Simulation summary

Within PET-OMAD-S (machine-learned potential), InAl₄As₃Sb₂ (space group Cm, no. 8) is found to have a volume of the unit cell of 527.6 Å³, a number of atoms in the cell of 20 and a volume per atom of 26.38 Å³.
SbOF3 (space group I-43m) was studied in r²SCAN+D4, where its volume of the conventional unit cell equals 546.4 Å³ and its number of atoms in the cell equals 40.